DFT results

[PET-OMat-S (machine-learned potential)] B32 AlLi: unit cell volume (Z = 8) = 254.7 Å³, volume per atom = 15.92 Å³
[vdW-DF-cx] ordered BiSe0.5S1.5 (Cmc21): cell volume (24 atoms) = 597.1 Å³
[r2SCAN meta-GGA] Sn3GeTeS3 (Pmn21): unit cell volume = 427.4 Å³, number of formula units Z = 2
[PET-MAD-S 1.6+D3(BJ) (machine-learned potential)] BiRuTa (F-43m): unit-cell volume (Z = 4) = 240.2 Å³
[r2SCAN meta-GGA] BaSrLa6Sc4Mg4Ge8H6 (P4mm): cell volume = 633.6 Å³, number of formula units Z = 1
[HSE06 hybrid DFT] ordered Cd0.25Mg0.5Zn0.25S (P3m1): unit cell volume (8 atoms) = 181.2 Å³
[r2SCAN meta-GGA] TiPtIn2 (Cmcm): unit-cell volume = 315.5 Å³, number of formula units Z = 4
[r2SCAN meta-GGA] Mg8Pd2In (C2/m): volume of the conventional unit cell = 466.6 Å³, number of atoms in the cell = 22, volume per atom = 21.21 Å³
[DFT (PBEsol)] Al5Co4Zr (P4/mmm): unit-cell volume = 126.6 Å³, number of atoms in the cell = 10
[HISS] In2CO (I-42d): unit cell volume (16 atoms) = 255.2 Å³
[MACE-MPA-0 (machine-learned potential)] NiFeZr6 (I4/mmm): cell volume (Z = 2) = 313.9 Å³
[r2SCAN meta-GGA] PdTa (P4/nmm): cell volume = 65.79 Å³, number of formula units Z = 2